{"formula": "IrTlO3", "sg": "R-3", "xc": "r2SCAN+rVV10", "bulk modulus B0 [GPa]": 60}